First-principles data

crystal; symmetry; method; volume of the conventional unit cell (16 atoms) [Å³]
cubic HeSi; #227; r²SCAN; 197.6